DFT results

Task: estimate the r²SCAN+rVV10 result for Cs$_{2}$MgCl$_{4}$ in Pnma.
Answer: cell volume V (28 atoms) 931.3 Å³ and volume per atom 33.26 Å³

Task: estimate the DFT-HSE06 result for Cd4SSeTe2 in P3m1.
Answer: cell volume V 249.1 Å³, number of atoms in the cell 8 and volume per atom 31.13 Å³

Task: estimate the DFT-r2SCAN result for TiFe$_{40}$Zn$_{7}$ in Cm.
Answer: cell volume V (96 atoms) 1165 Å³

Task: estimate the SevenNet-0 (machine-learned potential) result for HfNbC$_{2}$ in R$\bar{3}$m.
Answer: cell volume V (hexagonal axes, 12 atoms) 143.3 Å³ and volume per atom 11.94 Å³

Q: What does DFT-PBEsol give for Ti$_{2}$NiSi in I$\bar{4}$m2?
A: The cell volume V is 108.4 Å³ and the number of formula units Z is 2.

Task: estimate the PET-OMAD-S+D3(BJ) (machine-learned potential) result for Al4P3As in Amm2.
Answer: cell volume V (16 atoms) 328.0 Å³

Task: estimate the PET-OMat-S+D3(BJ) (machine-learned potential) result for fluorite-type strontium fluoride.
Answer: cell volume V (12 atoms) 197.5 Å³

Q: What does DFT-r2SCAN give for Ta$_{2}$Cu in I4/mcm?
A: The cell volume V is 190.2 Å³, the number of formula units Z is 4 and the volume per atom is 15.85 Å³.